Task: estimate the r²SCAN+U result for monoclinic Mn2AlO2F3 (Cm, monoclinic).
Answer: net moment 0.00 μB/formula unit

Q: What does r²SCAN give for rhombohedral HgSnF6 (R-3, rhombohedral)?
A: The magnetic moment is 0.00 μB per formula unit.

Q: What does r²SCAN give for EuPtGaSn (Cmc21)?
A: The total spin moment is 6.97 μB/formula unit.

Q: What does r²SCAN give for orthorhombic VCoB3 (Cmcm, orthorhombic)?
A: The magnetic moment is 0.00 μB/formula unit.